1. V2 W1 in No. 139: r2SCAN unit-cell volume 84.42 Å³, number of atoms in the cell 6
2. Ge5 Sn1 in No. 156: MS2 unit-cell volume (Z = 1) 148.2 Å³
3. Ba2SrCaBi2Br2 in R3m: PET-MAD-S 1.6 (machine-learned potential) unit-cell volume (hexagonal axes) 986.7 Å³, number of formula units Z 3
4. In1 Te1 in No. 71: PBEsol unit-cell volume 231.3 Å³, number of formula units Z 4
5. Ga1 O6 Sn1 Ta1 in No. 30: r²SCAN+rVV10 unit-cell volume (36 atoms) 394.9 Å³
6. Ba3 N1 Na1 in No. 194: r2SCAN unit-cell volume 435.1 Å³, number of atoms in the cell 10, volume per atom 43.51 Å³
7. ScAgSn2Se4 in P1: PBEsol unit-cell volume 568.5 Å³, number of formula units Z 3
8. S1 Se2 Zn3 in No. 119: MACE-MPA-0 (machine-learned potential) unit-cell volume (Z = 2) 270.3 Å³
9. Ag1 Hf2 Pd3 in No. 99: r2SCAN unit-cell volume 103.2 Å³, number of formula units Z 1
10. Al1 C1 La1 O1 in No. 129: r²SCAN+D4 unit-cell volume (Z = 2) 140.6 Å³
11. Ca1 Cd1 Sn2 in No. 123: optB88-vdW unit-cell volume 104.8 Å³, number of atoms in the cell 4
12. Fe1 O1 Se1 in No. 14: SOGGA unit-cell volume 138.0 Å³, number of atoms in the cell 12